First-principles data

Li1 Rh1 Sn1 Zr1 (F-43m) was studied in BEEF-vdW (remark: doubtful), where its hole mass (harmonic mean over directions) equals 1.000 m_e.

Within r²SCAN with HSE06 band edges, O on F's site in Ca5(BO3)3F (Cm) (in the growth that favours it most) (remark: further charges may be stable) is found to have a formation energy with Fermi level at valence band top (charge 0) of 0.86 eV and a formation energy with Fermi level at valence band top (charge -1) of 2.65 eV.

Na2LiSb (F-43m) was studied in vdW-DF-cx, where its formation energy equals -0.5 eV/atom.

Within DFT (r2SCAN), Mo2Rh3Zn (P4/mmm) is found to have a plasma frequency of 6.35 eV, a rms Fermi velocity of 6.27 ×10⁵ m/s, a resistivity times mean free path of 7.91 ×10⁻¹⁶ Ω m², a lowest plasma frequency of 5.69 eV, a highest plasma frequency of 6.66 eV and a resistivity times mean free path along best axis of 7.24 ×10⁻¹⁶ Ω m².

Within TM, TiSnS2Se2 (Pm) is found to have a calculated band gap of 0.0 eV.

Within r²SCAN with HSE06 band edges, a missing S atom (v_S) in Cu2 S3 Se1 Sn1 Zn1 (P1) (site 1a at 0.34 0.38 0.23, in the growth that favours it most) (remark: further charges may be stable) is found to have a formation energy with Fermi level at valence band top (charge 0) of 1.26 eV.

Cu2 S3 Sn1 (Cmc2_1) (at 300 K) was studied in DFT (r2SCAN), where its lattice thermal conductivity within one 100 nm grain (a) equals 3.2 W/(m K), its lattice thermal conductivity within one 100 nm grain (b) equals 3.0 W/(m K) and its lattice thermal conductivity within one 100 nm grain (c) equals 3.5 W/(m K).

Ba1 Pd1 Sr1 Zn1 (R3m) was studied in r²SCAN+rVV10, where its states at the Fermi level per eV per atom of its element (Ba 5d) equals 0.64, its states at the Fermi level per eV per atom of its element (Sr 4d) equals 0.55, its states at the Fermi level per eV per atom of its element (Pd 4d) equals 0.10 and its states at the Fermi level per eV per atom of its element (Zn 3d) equals 0.005.

Within DFT (r2SCAN), LaScNi2Sn2 (P-3m1) is found to have a resistivity times mean free path along worst axis of 21.6 ×10⁻¹⁶ Ω m².

Within DFT (r2SCAN), Al2 Ca1 O4 (P2_1/m) is found to have a vibrational free energy (50 K) of 83 meV/atom, a vibrational free energy (100 K) of 82 meV/atom, a vibrational free energy (200 K) of 78 meV/atom, a vibrational free energy (298 K) of 68 meV/atom, a vibrational free energy (600 K) of 4 meV/atom and a vibrational free energy (1000 K) of -134 meV/atom.

Within DFT (r2SCAN), ZrRh3In2 (P4/mmm) (remark: elastically unstable) is found to have an elastic constant (C11) of 198 GPa, an elastic constant (C12) of 202 GPa, an elastic constant (C13) of 116 GPa, an elastic constant (C33) of 277 GPa, an elastic constant (C44) of 68.5 GPa and an elastic constant (C66) of 87.1 GPa.

Hf1 Pt2 Si1 (112) (Cmcm) (top layer PtSi, then PtHf) was studied in DFT (r2SCAN), where its outer atoms move out from slab middle (Si) equals 0.04 Å and its outer atoms move out from slab middle (Pt) equals -0.23 Å.

Within DFT (r2SCAN), Ca3Ga9Al2 (Immm) is found to have a field gradient Vzz (Al) of -0.89 ×10²¹ V/m², a field gradient's asymmetry (Al) of 0.81, a quadrupole coupling size (Al) of 3.16 MHz and a highest NQR line (Al) of 0.862 MHz.

Within RPA+ on r²SCAN's orbitals, Ta migration by the interstitial mechanism in SiGe (ordered zinc-blende, charge 0, unpaired electrons: 1) (remark: If the spin changes on the way, to 3 unpaired electrons, the barrier in r2SCAN could be as low as 2.05 eV; If the spin changes on the way, to 3 unpaired electrons, the barrier in HSE06 could be as low as 2.01 eV; r2SCAN's gap at that k-point is only 0.44 eV in one structure, and the RPA is unsure at small gaps) is found to have a migration barrier (in all three dimensions) of 2.29 eV.

Be1 Cr1 Er3 S7 (P6_3) (at 600 K) was studied in DFT (r2SCAN), where its median speed (heat carriers along the best direction) equals 2.0 km/s and its median lifetime (heat carriers along the best direction) equals 4.7 ps.

Within DFT (r2SCAN), K3 O3 Se1 V1 (R3c) is found to have a nearest neighbours (V–O) of 1.69 Å, a nearest neighbours (V–Se) of 2.39 Å and a nearest neighbours (K–O) of 2.73 Å.